First-principles data

Compound  Symmetry  Functional  Result
B14Se2S3  Cm, #8  r2SCAN+rVV10  cell volume V 457.9 Å³; number of formula units Z 2; volume per atom 12.05 Å³
LaIrCu  Imma, #74  LDA  cell volume V 209.1 Å³; number of atoms in the cell 12; volume per atom 17.43 Å³
Sr3Ti2ZrO9  P4/mmm, #123  PBE  cell volume V (Z = 1) 195.6 Å³
TiTaNb2N4  R-3m, #166  MACE-MPA-0 (machine-learned potential)  cell volume V (hexagonal axes, 24 atoms) 255.2 Å³; volume per atom 10.63 Å³